Calculated properties

According to r2SCAN+rVV10, monoclinic BaLaI$_{4}$ (C2/c) has a field gradient Vzz (Ba) of 4.12 ×10²¹ V/m², a field gradient's asymmetry (Ba) of 0.65, a quadrupole coupling size (Ba) of 23.5 MHz, a highest NQR line (Ba) of 12.6 MHz, a field gradient Vzz (La) of -8.43 ×10²¹ V/m² and a field gradient's asymmetry (La) of 0.27.

According to r²SCAN, cubic LiTaIrIn (F$\bar{4}$3m) has a mean electron mass of 0.43 m_e.

According to RPBE, the (310) surface of monoclinic Pd$_{5}$B$_{2}$ (C2/c) has a work function of 4.70 eV.

At the r²SCAN level, triclinic Nb$_{7}$Te$_{6}$ (P$\bar{1}$) shows an electrons per atom (filled shells, Nb 4d) of 4.4, a band centre from the Fermi level (filled shells, Nb 4d) of -2.34 eV, an electrons per atom (filled shells, Te 5s) of 1.7, a band centre from the Fermi level (filled shells, Te 5s) of -12.24 eV, an electrons per atom (filled shells, Te 5p) of 4.2 and a band centre from the Fermi level (filled shells, Te 5p) of -3.99 eV.